{"formula": "Sc11Ni4Zn9", "sg": "Cmmm", "xc": "DFT-r2SCAN", "unit cell volume (Z = 2) [Å³]": 830.4}
{"formula": "Mg2SiGeN4", "sg": "Pc", "xc": "DFT (LDA)", "unit cell volume [Å³]": 175.4, "number of formula units Z": 2, "volume per atom [Å³]": 10.96}
{"formula": "KSbB2O6", "sg": "Cc", "xc": "DFT-r2SCAN", "volume of the unit cell [Å³]": 492.8, "number of atoms in the cell": 40}
{"formula": "LaBN", "sg": "C2/m", "xc": "DFT-r2SCAN", "volume of the conventional unit cell (12 atoms) [Å³]": 178.8, "volume per atom [Å³]": 14.90}
{"formula": "CsSnBr2F", "sg": "P21/c", "xc": "r²SCAN+rVV10", "cell volume (20 atoms) [Å³]": 681.2, "volume per atom [Å³]": 34.06}
{"formula": "ZnCoCr4O8", "sg": "F-43m", "xc": "r²SCAN+U", "unit cell volume (Z = 4) [Å³]": 580.2}
{"formula": "Ba9Sn3O2", "sg": "P-3m1", "xc": "DFT-r2SCAN", "volume of the conventional unit cell (Z = 1) [Å³]": 501.9}
{"formula": "CoBi2FeO6", "sg": "C2/m", "xc": "PET-OMat-S (machine-learned potential)", "unit-cell volume [Å³]": 242.8, "number of formula units Z": 2, "volume per atom [Å³]": 12.14}
{"formula": "NaCdAs", "sg": "F-43m", "xc": "HSEsol", "unit cell volume (12 atoms) [Å³]": 273.0, "volume per atom [Å³]": 22.75}
{"formula": "Au3Ag6In2", "sg": "C2/m", "xc": "DFT-PBEsol", "unit cell volume (Z = 2) [Å³]": 384.7}
{"formula": "Ho5CoSb2", "sg": "Pnma", "xc": "r²SCAN+rVV10", "cell volume [Å³]": 809.9, "number of atoms in the cell": 32, "volume per atom [Å³]": 25.31}
{"formula": "Ga2TaO5", "sg": "P-1", "xc": "DFT-r2SCAN", "unit cell volume (32 atoms) [Å³]": 374.1, "volume per atom [Å³]": 11.69}